DFT-r2SCAN gives NdMgGa [P-62m] an interband ε2 (3 eV) of 12 and an interband ε2 (5 eV) of 6.8.
DFT-r2SCAN predicts that La4YS5 [I4/m] has an interband ε2 (3 eV) of 1.9 and an interband ε2 (5 eV) of 4.0.
DFT-r2SCAN predicts that Sc4AuSbO [Cmcm] has an interband ε2 (0.5 eV) of 32, an interband ε2 (0.75 eV) of 46, an interband ε2 (1 eV) of 36, an interband ε2 (1.25 eV) of 28, an interband ε2 (1.5 eV) of 22 and an interband ε2 (2 eV) of 12.
DFT-r2SCAN gives Sc3Rh2Au [P4/mmm] an interband ε2 (3 eV) of 6.6 and an interband ε2 (5 eV) of 11.
DFT-r2SCAN predicts that HfRhIrAl [I-4m2] has an interband ε2 (0.5 eV) of 12, an interband ε2 (0.75 eV) of 13, an interband ε2 (1 eV) of 14, an interband ε2 (1.25 eV) of 13, an interband ε2 (1.5 eV) of 14 and an interband ε2 (2 eV) of 18.
DFT-r2SCAN predicts that HfTi2NbN4 [P2/m] has an interband ε2 (3 eV) of 2.5 and an interband ε2 (5 eV) of 5.3.
DFT-r2SCAN predicts that B2 WMo [Pm-3m] has an interband ε2 (0.5 eV) of 93, an interband ε2 (0.75 eV) of 46, an interband ε2 (1 eV) of 31, an interband ε2 (1.25 eV) of 23, an interband ε2 (1.5 eV) of 23 and an interband ε2 (2 eV) of 23.
DFT-r2SCAN gives WPd9Zn2 [P4/mmm] an interband ε2 (0.5 eV) of 68, an interband ε2 (0.75 eV) of 56, an interband ε2 (1 eV) of 48, an interband ε2 (1.25 eV) of 42, an interband ε2 (1.5 eV) of 45 and an interband ε2 (2 eV) of 30.
DFT-r2SCAN gives La3Pd2Cu4 [C2/m] an interband ε2 (3 eV) of 12 and an interband ε2 (5 eV) of 5.8.
DFT-r2SCAN predicts that Pt5InGa [P4/mmm] has an interband ε2 (0.5 eV) of 62, an interband ε2 (0.75 eV) of 35, an interband ε2 (1 eV) of 26, an interband ε2 (1.25 eV) of 33, an interband ε2 (1.5 eV) of 33 and an interband ε2 (2 eV) of 22.
r²SCAN+rVV10 gives Y3ZnTe2 [Immm] an interband ε2 (3 eV) of 7.8 and an interband ε2 (5 eV) of 6.3.
r²SCAN+rVV10 predicts that 1T-niobium disulfide has an interband ε2 (3 eV) of 3.0 and an interband ε2 (5 eV) of 11.